{"compound": "AgInZrSe3", "space_group": "P21/m", "method": "HSE06", "volume of the unit cell (12 atoms) [Å³]": 309.7}
{"compound": "PdCu4", "space_group": "I4/m", "method": "r2SCAN", "conventional cell volume [Å³]": 122.5, "number of atoms in the cell": 10}
{"compound": "GeBi₂Se₂Te₂", "space_group": "Imm2", "method": "PBEsol", "cell volume [Å³]": 419.7, "number of atoms in the cell": 14}
{"compound": "Ag₄Ge", "space_group": "P4/nbm", "method": "HSE06", "conventional cell volume [Å³]": 184.9, "number of formula units Z": 2}